First-principles data

| Formula | Symmetry | Theory | Result |
|---|---|---|---|
| MoGaO$_{2}$ | P2/c | r2SCAN+U | d$_{NN}$(Ga–O) 2.05 Å; d$_{NN}$(Mo–O) 2.12 Å |
| PdCu$_{2}$F$_{8}$ | C2/m | r2SCAN+rVV10 | d$_{NN}$(Cu–F) 1.85 Å; d$_{NN}$(Pd–F) 1.93 Å |
| Al$_{2}$PtPd | Fm-3m | r2SCAN | d$_{NN}$(Pd–Al) 2.65 Å; d$_{NN}$(Pt–Al) 2.65 Å |
| AuCoSrP | P4/nmm | r2SCAN | d$_{NN}$(Co–P) 2.22 Å; NN Au–Au separation 2.72 Å; d$_{NN}$(Sr–P) 3.15 Å |